Calculated properties

According to DFT (PBE), layered LiRhO$_{2}$ [#166] has a lowest optical phonon at the zone centre (negative if imaginary) of 115.2 cm⁻¹, a mean electronic relative permittivity of 7.433 and a long-wavelength refractive index (mean over directions) of 2.726.
According to DFT (PBEsol), hcp Y [P63/mmc] has a lowest optical phonon at the zone centre (negative if imaginary) of 87.91 cm⁻¹, a resistivity from phonons at 300 K (along c) of 31.52 μΩ cm, an electron-phonon coupling constant λ of 0.659 and an electrons' mean free path at 300 K of 2.229 nm. Experimentally, it has a resistivity of 35 μΩ cm (hexagonal, along c) and an electron–phonon coupling constant of 0.3 (α).
According to PET-MAD-S 1.6 (machine-learned potential), AsAlNP [#25] has a lowest optical phonon at the zone centre (negative if imaginary) of -379.9 cm⁻¹.
At the r2SCAN meta-GGA level, HfZr$_{3}$N$_{4}$ [#187] shows a lowest optical phonon at the zone centre (negative if imaginary) of 105.6 cm⁻¹.
According to DFT (PBEsol), GaBAs2 [R3m] (-1.5% uniaxial strain along [0001]) has a lowest optical phonon at the zone centre (negative if imaginary) of 76.40 cm⁻¹.
According to DFT (PBE), wurtzite AlN (biaxially strained by -2% in the (0001) plane) has a lowest optical phonon at the zone centre (negative if imaginary) of 228.1 cm⁻¹ and a mean electronic relative permittivity of 4.521. In experiments on unstrained AlN (P63mc), the electronic permittivity is 4.6.
At the DFT (PBEsol) level, rhombohedral Al4C3 [R-3m] shows a lowest optical phonon at the zone centre (negative if imaginary) of 167.6 cm⁻¹, a mean electronic relative permittivity of 8.105 and a long-wavelength refractive index (mean over directions) of 2.847. Experiment gives it a refractive index of 2.7 (at 589 nm, single value).
At the DFT (PBEsol) level, GaAlO$_{3}$ [#155] shows a lowest optical phonon at the zone centre (negative if imaginary) of 189.9 cm⁻¹, a mean electronic relative permittivity of 3.773, a long-wavelength refractive index (mean over directions) of 1.942 and a birefringence (extraordinary less ordinary index) of -0.026.
According to DFT (PBEsol), TaZr$_{2}$C$_{2}$N [#156] has a lowest optical phonon at the zone centre (negative if imaginary) of 106.0 cm⁻¹, a resistivity from phonons at 300 K (in the basal plane) of 29.75 μΩ cm, a resistivity from phonons at 300 K (along c) of 31.28 μΩ cm, an electron-phonon coupling constant λ of 0.764 and an electrons' mean free path at 300 K of 4.088 nm.
At the r2SCAN meta-GGA level, Ti$_{3}$Ta$_{3}$Al$_{2}$ [#155] shows a lowest optical phonon at the zone centre (negative if imaginary) of 72.72 cm⁻¹.
According to PET-OMAD-S (machine-learned potential), rock-salt TiC [Fm-3m] (+0.8% biaxial strain in the (110) plane) has a lowest optical phonon at the zone centre (negative if imaginary) of 498.8 cm⁻¹.
At the DFT (PBEsol) level, HfSiS$_{4}$ [#141] shows a lowest optical phonon at the zone centre (negative if imaginary) of -52.81 cm⁻¹, a mean electronic relative permittivity of 8.779 and a long-wavelength refractive index (mean over directions) of 2.963.
According to DFT (PBEsol), Nowotny–Juza LiZnAs (biaxially strained by -2% in the (001) plane) has a lowest optical phonon at the zone centre (negative if imaginary) of 187.9 cm⁻¹, a mean lattice thermal conductivity at 300 K of 8.012 W/(m K), a lattice thermal conductivity across the c axis at 300 K of 7.776 W/(m K), a lattice thermal conductivity along the c axis at 300 K of 8.484 W/(m K) and a mean lattice thermal conductivity at 300 K with a single isotope of each element of 8.212 W/(m K).
According to PET-OMat-S (machine-learned potential), TlBiTe2 [R-3m] has a lowest optical phonon at the zone centre (negative if imaginary) of 34.36 cm⁻¹.
According to DFT-LDA, B4P3N [P-43m] has a lowest optical phonon at the zone centre (negative if imaginary) of 337.3 cm⁻¹.
According to DFT (PBEsol), NaSbF6 [Fm-3m] (+3% uniaxial strain along [111]) has a lowest optical phonon at the zone centre (negative if imaginary) of -33.70 cm⁻¹.